crystal, space group, method, remark, result
Li3Mn3O8, Pmna, DFT-r2SCAN, -, ρ_calc 3.95 g/cm3; E_compound − E_competing phases 56 meV/atom; E_coh 4.71 eV per atom; density of states at the Fermi level 0.29 per eV per atom
NbO4Os, P-42_1m, DFT-r2SCAN, -, ρ_calc 8.58 g/cm3; E_compound − E_competing phases 60 meV/atom; E_coh 6.34 eV per atom; density of states at the Fermi level 0.10 per eV per atom
ZrRhP, Pnma, r2SCAN+rVV10, -, ρ_calc 8.21 g/cm3; E_compound − E_competing phases -198 meV/atom; E_coh 6.53 eV per atom; density of states at the Fermi level 0.08 per eV per atom
ScTi2B2N2, R-3m, DFT-r2SCAN, -, ρ_calc 4.73 g/cm3; E_compound − E_competing phases 20 meV/atom; E_coh 6.69 eV per atom; density of states at the Fermi level 0.22 per eV per atom
glassy Si0.93Ba0.07O0.321N1.073, -, r2SCAN+rVV10, a learned potential made the glass, density d 3.18 g/cm3
Bi3O2SbSe4, Cm, DFT-r2SCAN, -, ρ_calc 7.250 g/cm3; mean nearest-neighbour distance 2.441 angstrom; a 15.70 angstrom; b-axis length 4.015 angstrom; c-axis lattice parameter 7.970 angstrom; β (conventional cell) 90.62 °
CsFeAs, P4/nmm, r2SCAN+rVV10, -, ρ_calc 4.29 g/cm3; E_compound − E_competing phases 66 meV/atom; E_coh 3.28 eV per atom; density of states at the Fermi level 0.42 per eV per atom
AgNiSn2, P-3m1, DFT-r2SCAN, -, ρ_calc 8.46 g/cm3; E_compound − E_competing phases 41 meV/atom; E_coh 3.57 eV per atom; density of states at the Fermi level 0.38 per eV per atom